Calculated properties

Formula  Symmetry  Method  Remark  Result
IrCo4Ni3  P3m1  PBEsol  -  unit-cell volume (Z = 1) 88.70 Å³
hexagonal Al3 Ni1 Y3 Zn2  P-62m  PBEsol  -  unit cell volume (Z = 1) 171.0 Å³
orthorhombic Cr1 F1 S1  Pmmn  r²SCAN+rVV10  -  cell volume 91.92 Å³; number of atoms in the cell 6
trigonal Pd1 Ru6 Sn4  P3m1  r2SCAN  doubtful  unit cell volume (Z = 1) 186.8 Å³
rhombohedral Ag3 Cu3 Sn2  R3m  PBEsol  -  conventional cell volume (hexagonal axes) 390.4 Å³; number of formula units Z 3; volume per atom 16.27 Å³
tetragonal Br2 Cl4 Cs2 Te1  I4/mmm  r2SCAN  -  cell volume V (18 atoms) 617.7 Å³
monoclinic Bi1 Sc3 Se6  Pm  r²SCAN+D3(BJ)  -  unit cell volume 252.7 Å³; number of atoms in the cell 10
hexagonal Na1 Sb1 Sr1  P-62m  PET-MAD-S 1.6 (machine-learned potential)  -  volume of the conventional unit cell 285.3 Å³; number of atoms in the cell 9; volume per atom 31.70 Å³
β-Ga2O3  C2/m  SevenNet-0 (machine-learned potential)  -  volume of the conventional unit cell 219.2 Å³; number of atoms in the cell 20; volume per atom 10.96 Å³
tetragonal Cr2 Pd9 Pt1  P4/mmm  r2SCAN  -  unit cell volume (Z = 1) 177.5 Å³; volume per atom 14.79 Å³
rhombohedral K1 O2 Sm1  R-3m  CHGNet 0.3.0 (machine-learned potential)  -  conventional cell volume (hexagonal axes, 12 atoms) 210.6 Å³
La3Pt2NiIn3  P-62m  r²SCAN+rVV10  -  unit-cell volume (Z = 1) 207.8 Å³; volume per atom 23.09 Å³
monoclinic ordered Sn1.5Ge0.5SiN4  Pm  PBE  -  conventional cell volume 196.6 Å³; number of atoms in the cell 14
monoclinic C18 Cl12  C2/c  PET-MAD-S 1.6+D3(BJ) (machine-learned potential)  -  unit cell volume 2233 Å³; number of atoms in the cell 120; volume per atom 18.61 Å³
TlTaS3  Pnma  LAK  -  unit-cell volume (Z = 4) 504.6 Å³
CuHg2GaTeSe2S  P1  HSE06  -  volume of the conventional unit cell (8 atoms) 208.6 Å³
tetragonal As1 Na1 Zn1  P4/nmm  PBEsol  -  unit-cell volume (Z = 2) 119.7 Å³; volume per atom 19.96 Å³
Rh3TlBi2  P6/mmm  r²SCAN+rVV10  -  volume of the conventional unit cell (Z = 1) 125.5 Å³; volume per atom 20.91 Å³
TaW3Te8  Imm2  LDA  -  cell volume V 587.1 Å³; number of formula units Z 2
monoclinic Ag2 Au2 Pt1  Cm  PET-OMAD-S (machine-learned potential)  -  volume of the conventional unit cell (10 atoms) 163.2 Å³; volume per atom 16.32 Å³
EuGe2-type BaSi2  -  HSE06  -  unit-cell volume (3 atoms) 76.20 Å³; volume per atom 25.40 Å³
Ge2S3Se  P3m1  rev-vdW-DF2  -  volume of the unit cell 123.4 Å³; number of atoms in the cell 6
theta-Al2O3  C2/m  r2SCAN  -  cell volume V 187.4 Å³; number of atoms in the cell 20
hexagonal VB2  -  WC  -  volume of the conventional unit cell 23.20 Å³; number of atoms in the cell 3